{"formula": "intermetallic Zr2Ti3Ir", "sg": "R-3m, #166", "xc": "r2SCAN", "minimum titanium–iridium bond distance d_min [Å]": 2.59, "minimum zirconium–titanium bond distance d_min [Å]": 3.01}
{"formula": "Sc3InGa2Al4P10", "sg": "C2, #5", "xc": "HSE06", "formation energy per atom [eV/atom]": -0.73}
{"formula": "intermetallic Fe3Pt2Pd3", "sg": "P-4m2, #115", "xc": "revTPSS", "density of states N(E) averaged over approximately EF ± 0.2 eV [states/eV per atom]": 0.820, "spin polarisation in the vicinity of the Fermi level [%]": -55.10, "largest on-site spin moment [μ_B]": 3.121}
{"formula": "Sc4GaGeN2", "sg": "P-6m2, #187", "xc": "r2SCAN", "L* (CIELAB colour)": 77, "colour parameter a*": 0.00, "b*": 5, "C*ab": 5}
{"formula": "CaLaCrMoO6", "sg": "Pc, #7", "xc": "r2SCAN+U", "bulk modulus B [GPa]": 186}
{"formula": "calcium nickel oxide (CaNi2O4)", "sg": "Pbcm, #57", "xc": "r2SCAN+U", "average net Bader charge per Ca atom [e]": 1.57, "average net Bader charge per Ni atom [e]": 1.43, "average net Bader charge per O atom [e]": -1.11}
{"formula": "copper iron aluminum oxide (Cu2FeAlO4)", "sg": "P312, #149", "xc": "PBEsol", "remark": "doubtful: the cell isn't fully relaxed", "mean atomic volume [Å^3/atom]": 10.2}
{"formula": "yttrium scandium chromium boride (YScCr2B8)", "sg": "P2/m, #10", "xc": "r2SCAN", "average net Bader charge per Y atom [e]": 1.74, "average net Bader charge per Sc atom [e]": 1.70, "average net Bader charge per Cr atom [e]": 0.89, "average net Bader charge per B atom [e]": -0.65}
{"formula": "Cs3ErTe3", "sg": "C2/m", "xc": "r2SCAN+rVV10", "remark": "4f levels left out", "calculated band gap [eV]": 2.37}
{"formula": "TeSeO6", "sg": "Pnn2, #34", "xc": "PBEsol", "largest normal-mode wavenumber at the simulation cell's Brillouin-zone center [1/cm]": 739.3, "energy relative to the composition-weighted average of TeO3 and SeO3 in their Pnna forms [meV atom⁻¹]": 5.228, "hole conductivity effective mass (directional harmonic mean) [mₑ]": 2.273}
{"formula": "BaAgCrTe3", "sg": "P21/m", "xc": "r2SCAN+rVV10 shifted to the HSE06 gap", "index of refraction along b at a wavelength of 589 nm": 3.11, "refractive index at 589 nm at 14° to the c axis": 3.23, "n (λ = 589 nm, E at 31° to a)": 3.70}
{"formula": "HfTaMn2Ir2Al2", "sg": "P-4m2, #115", "xc": "r2SCAN", "total magnetic moment per atom [μ_B/atom]": 0.00}
{"formula": "α-PbO2-type GeO2", "sg": "Pbcn", "xc": "HSE06", "formation energy per atom [eV/atom]": -1.66, "experiment": "GeO2 (phase not stated): formation enthalpy -580 kJ/mol (298 K)"}
{"formula": "alpha-BaZn2As2", "sg": "Pnma", "case": "interstitial H", "xc": "r2SCAN with HSE06 band edges", "E(+1/-1) - E_VBM [eV]": 0.24, "E_CBM - E(+1/-1) [eV]": 0.54}
{"formula": "rutile titanium(IV) oxide", "case": "Al at the Ti position, in the growth limit that most favours this defect", "xc": "r2SCAN with HSE06 band edges", "remark": "further charges may be stable", "formation energy (EF = Eg/2) [eV]": 0.24}
{"formula": "manganese vanadium oxide (MnV5O12)", "sg": "Pm, #6", "xc": "r2SCANh", "ρ_calc [g/cm^3]": 4.81, "decomposition energy (negative if stable) [meV atom⁻¹]": 27}